First-principles data

Formula; Symmetry; System; Theory; Remark; Result
URuGa5 intermetallic; #123; -; PBEsol; "not the ground state; doubtful"; largest spin moment on one atom 1.311 μB
Os2Ga5Al intermetallic; #35; -; r²SCAN; -; net moment 0.00 μB/atom
Na4AuI2Cl; #2; -; PBEsol+D3; -; mean electron mass 0.34 m_e
kotulskite (PdTe); #194; Nb in dilute solid solution; r²SCAN; it replaces Pd; "heat of solution at saturation 1.41 eV; change of volume 6.9 Å³ per solute atom; solute moment 1.0 μB"
LaMg4Zn2 intermetallic; #65; -; r²SCAN; -; "states at the Fermi level per eV per atom of its element (La 5d) 1.64; states at the Fermi level per eV per atom of its element (La 4f) 0.11; states at the Fermi level per eV per atom of its element (Zn 3d) 0.009"
Ti2Ni2Ga intermetallic; #136; -; r²SCAN; -; "states at the Fermi level per eV per atom of its element (Ti 3d) 0.94; states at the Fermi level per eV per atom of its element (Ni 3d) 0.34; states at the Fermi level per eV per atom of its element (Ga 4s) 0.017; states at the Fermi level per eV per atom of its element (Ga 4p) 0.32"
Na2Cu2TeO6; #12; -; r²SCAN; -; "elastic constant (C11) 115 GPa; elastic constant (C12) 68.1 GPa; elastic constant (C13) 25.7 GPa; elastic constant (C22) 287 GPa; elastic constant (C23) 34.9 GPa; elastic constant (C33) 115 GPa"
Pr2Pd2In intermetallic; #127; -; r²SCAN; -; "electrons per atom (filled shells, Pr 5d) 2.1; band centre from the Fermi level (filled shells, Pr 5d) -2.29 eV; electrons per atom (filled shells, Pd 4d) 9.3; band centre from the Fermi level (filled shells, Pd 4d) -3.25 eV; electrons per atom (filled shells, In 5s) 1.2; band centre from the Fermi level (filled shells, In 5s) -5.52 eV"
sulvanite Cu3NbTe4; #215; Te vacancy defect (Vac_Te), at the defect's most favorable μ limit; r2SCAN+rVV10 with HSE06 band edges; -; "formation energy with Fermi level at valence band top (charge +2) 2.92 eV; formation energy with Fermi level at valence band top (charge +1) 2.62 eV; formation energy with Fermi level at valence band top (charge 0) 3.34 eV; formation energy with Fermi level at valence band top (charge -1) 4.69 eV; formation energy with Fermi level at valence band top (charge -2) 6.71 eV"
PdSe; P42/mmc; -; r²SCAN; -; "field gradient Vzz (Se) 9.46 ×10²¹ V/m²; field gradient's asymmetry (Se) 0.00"
FeAsSe; P21; -; r²SCAN; -; "electron mass (at 13° from a) 3.4 m_e; electron mass (at 13° from the normal to the ab plane) 4.0 m_e; electron mass (along b) 4.5 m_e"
BaCuInSn2 intermetallic; #44; -; r²SCAN; -; "plasma frequency 3.94 eV; rms Fermi velocity 7.30 ×10⁵ m/s; resistivity times mean free path 24.6 ×10⁻¹⁶ Ω m²; lowest plasma frequency 3.15 eV; highest plasma frequency 4.72 eV; resistivity times mean free path along best axis 18.0 ×10⁻¹⁶ Ω m²"